First-principles data

BLYP predicts that hexagonal phosphoric anhydride has a volume of the unit cell (hexagonal axes, Z = 6) of 1746 Å³. r2SCAN predicts that rhombohedral copper chromium diselenide (CuCrSe2) [R3m, #160] has a cell volume V (hexagonal axes) of 229.1 Å³ and a number of atoms in the cell of 12. vdW-DF2 predicts that trigonal lithium hexafluorostannate (Li2SnF6) [P-31m, #162] has a unit cell volume of 101.8 Å³, a number of atoms in the cell of 9 and a volume per atom of 11.31 Å³. HSE06 predicts that rhombohedral Cu2IrSc4Zn [R-3m, #166] has a volume of the unit cell (hexagonal axes) of 420.9 Å³ and a number of formula units Z of 3.